Calculated properties

We ran r2SCAN on RhBa$_{2}$HO$_{2}$ [Immm] and found that its unit-cell volume (Z = 2) is 202.0 Å³.